Calculated properties

[PBEsol] LaAuS2 [Pmma]: volume of the conventional unit cell (Z = 2) = 194.1 Å³
[r2SCAN] V3O5(OH) [Pmn21, no. 31]: unit-cell volume = 182.6 Å³, number of atoms in the cell = 20
[MACE-MPA-0 (machine-learned potential)] Sc2TiC2 [C2/c, no. 15]: cell volume V (Z = 4) = 286.7 Å³, volume per atom = 14.34 Å³
[rVV10] CdI2-type MgI2 [P-3m1]: unit cell volume = 104.6 Å³, number of formula units Z = 1, volume per atom = 34.88 Å³